formula, symmetry, system, functional, electrical resistivity at 300 K [μΩ·cm], measured
ZrNbMoN3, P6322, -, DFT (r2SCAN), 71.2, -
NbW6Mo, P4/mmm, -, DFT (r2SCAN), 5.9, -
rhodium monotelluride (RhTe), P63/mmc, -, PBEsol + spin-orbit coupling, 24.0, -
WNb2Mo3, P4/mmm, -, DFT (r2SCAN), 4.9, -
LaAuGaAl2, Imm2, -, DFT (r2SCAN), 17.6, -
La2CuGeAl6, P4mm, -, DFT (PBEsol), 28.9, -
Fe2Co4AlSi, R-3m, -, DFT (PBEsol), 6.1, -
tin sesquiselenide (Sn2Se3), P-3m1, -, DFT (r2SCAN), 120.0, -
Ba, Im-3m, +1.5% biaxial strain in the (001) plane, DFT (r2SCAN), 25.4, unstrained Ba (Im-3m): resistivity 36 μΩ cm (293 K)
SrPtAs, P63/mmc, -, PBEsol + spin-orbit coupling, 47.0, -
NbAuAl, P63/mmc, -, DFT (r2SCAN), 63.2, -
Sc3SnC, Pm-3m, -, DFT (r2SCAN), 26.0, -
ZrNi4In, F-43m, -, DFT (r2SCAN), 44.6, -
HfTiMoPd, P4mm, -, DFT (PBEsol), 19.9, -
CaAu4Cd2, I4/mmm, -, PBEsol + spin-orbit coupling, 14.0, -
HfRhIrZn, F-43m, -, PBEsol + spin-orbit coupling, 12.0, -
BaRh2As, R-3m, -, DFT (PBEsol), 31.0, -
BaPt5, P6/mmm, -, DFT (r2SCAN), 21.0, -
Y2Au, Pnma, -, DFT (r2SCAN), 95.0, -
Hf2Ti2CN2, Imm2, -, DFT (PBEsol), 37.3, -
TaNb2Mo5, I4/mmm, keeping the TaW2Mo5 lattice, DFT (PBEsol), 4.1, -
CaMg2Pt2, I4/mmm, on the lattice of CaMg2Au2, DFT (PBEsol), 8.8, -
V2CP MAX phase, P63/mmc, -, DFT (r2SCAN), 19.0, -
Ti3In2Al, P4/mmm, -, DFT (PBEsol), 24.0, -
MnFe3Co4, Im-3m, -, DFT (PBEsol), 4.1, -
Sc4SbS4, I4/m, on the lattice of Sc4AsS4, DFT (PBEsol), 31.7, -
Ba3MnN3, P63/m, -, DFT (PBEsol), 220.0, -
LuY4, I4/m, keeping the LaY4 lattice, DFT (PBEsol), 46.4, -
Ti2Al3, Fdd2, -, DFT (PBEsol), 32.2, -
ε1-Cu3Ge, Pmmn, -, DFT (PBEsol), 7.4, -
Sr2Cu3Al, Cm, -, DFT (PBEsol), 47.3, -
ThNi2B2C, I4/mmm, -, DFT (r2SCAN), 27.0, -